Computed values

When PbGe4O9 (P-6c2) is calculated with DFT (PBEsol), the orientationally averaged effective hole mass (harmonic average) is 3.299 m₀.